Computed values

Compound  Space group  Functional  Result
Sr3MgPdO6  R-3c  DFT (r2SCAN)  rms displacement along one axis at 298 K (Sr) 0.073 Å; rms displacement along one axis at 298 K (Mg) 0.076 Å; rms displacement along one axis at 298 K (Pd) 0.054 Å; rms displacement along one axis at 298 K (O) 0.081 Å
PrMn2Si2  I4/mmm  DFT (r2SCAN)  rms displacement along one axis at 298 K (Pr) 0.072 Å; rms displacement along one axis at 298 K (Mn) 0.079 Å; rms displacement along one axis at 298 K (Si) 0.077 Å
RbAuH4  C2/c  DFT (r2SCAN)  rms displacement along one axis at 298 K (Rb) 0.194 Å; rms displacement along one axis at 298 K (Au) 0.185 Å; rms displacement along one axis at 298 K (H) 0.269 Å
SrMg2S3  P-3m1  DFT (r2SCAN)  rms displacement along one axis at 298 K (Sr) 0.087 Å; rms displacement along one axis at 298 K (Mg) 0.104 Å; rms displacement along one axis at 298 K (S) 0.087 Å
Dy2SnS5  Pbam  DFT (r2SCAN)  rms displacement along one axis at 298 K (Dy) 0.082 Å; rms displacement along one axis at 298 K (Sn) 0.079 Å; rms displacement along one axis at 298 K (S) 0.082 Å
TaRuP  Pnma  DFT (r2SCAN)  rms displacement along one axis at 298 K (Ta) 0.060 Å; rms displacement along one axis at 298 K (Ru) 0.056 Å; rms displacement along one axis at 298 K (P) 0.059 Å
Rb2MnF5  P4/mmm  r2SCAN+U  rms displacement along one axis at 298 K (Rb) 0.161 Å; rms displacement along one axis at 298 K (Mn) 0.109 Å; rms displacement along one axis at 298 K (F) 0.158 Å
SrMn2(PO4)2  R-3  r2SCAN+U  rms displacement along one axis at 298 K (Sr) 0.116 Å; rms displacement along one axis at 298 K (Mn) 0.089 Å; rms displacement along one axis at 298 K (P) 0.073 Å; rms displacement along one axis at 298 K (O) 0.096 Å